First-principles data

We ran r2SCAN on orthorhombic Ac2CoSi3 (space group Fmmm) and found that its net spin moment is 0.00 μB/atom.

We ran r2SCAN on trigonal CaMg2Bi2 (space group P-3m1) and found that its net spin moment is 0.00 μB/atom.

We ran r2SCAN+U on monoclinic CuMn3F8 (space group C2/m) and found that its net spin moment is 1.17 μB/atom.

We ran r2SCAN on tetragonal Rb2PaO4 (space group I4/mmm) and found that its net spin moment is 0.14 μB/atom.

We ran HSE12s on rhombohedral KIn2TiCl6 (space group R3) and found that its net spin moment is 0.10 μB/atom.

When monoclinic NiTcO5 (space group C2/c) is calculated with r2SCAN+U, the net spin moment is 0.00 μB/atom.

We ran r2SCAN on monoclinic Y4Co2Zn3 (space group P2/m) and found that its net spin moment is 0.15 μB/atom.

When cubic Mn8CN (space group Fm-3m) is calculated with r2SCAN, the net spin moment is 2.82 μB/atom.

We ran r2SCAN on tetragonal HfCr2Al5 (space group I4/mmm) and found that its net spin moment is 0.00 μB/atom.

We ran r2SCAN+U on monoclinic SrFe2(PO4)2·2H2O (space group C2/m) and found that its net spin moment is 0.00 μB/atom.

When tetragonal MgMnSe2 (space group P4/mmm) (P = 5 GPa) is calculated with LDA (remark: not the ground state), the net spin moment is 1.01 μB/atom.

When rhombohedral Ba6Gd2W3O18 (space group R-3m) is calculated with r2SCAN, the net spin moment is 0.48 μB/atom.

We ran r2SCAN-L on tetragonal neodymium copper oxide (Nd2CuO4) (space group I4/mmm) (P = 3 GPa) and found that its net spin moment is 0.82 μB/atom.

When a (110)-oriented surface of tetragonal Sc4FeZn3 (space group P4/mmm) (film thickness 11.3 Å) is calculated with PBEsol, the net spin moment is 0.05 μB/atom.

When CsDyBeTe3 (space group Cmcm) is calculated with r2SCAN (remark: 4f moments left out), the net spin moment is 0.00 μB/atom.

When tetragonal CaMgMn2Ge2 (space group P4mm) is calculated with r2SCAN, the net spin moment is 0.00 μB/atom.

We ran PBEsol on rhombohedral CsReCl6 (space group R-3) and found that its net spin moment is 0.25 μB/atom.

We ran r2SCAN+D3(BJ) on orthorhombic TiBrI2 (space group Ama2) (uniaxial strain ε = +2% along [010]) and found that its net spin moment is 0.25 μB/atom.

When orthorhombic AgAl3As2Te2 (space group Fmm2) is calculated with r2SCAN, the net spin moment is 0.00 μB/atom.

We ran r2SCAN+U on monoclinic Sr2FeRuO6 (space group C2/m) and found that its net spin moment is 0.00 μB/atom.

We ran HSE03 on a (0001) slab of Mn2Bi3 (roughly 9 angstroms thick) and found that its net spin moment is 1.57 μB/atom.